At the r2SCAN level, a N$_{\mathrm{i}}$ center in SrGe$_{4}$O$_{9}$ (space group P321, trigonal) shows a change of the cell's net moment with one N atom added of 1 μB.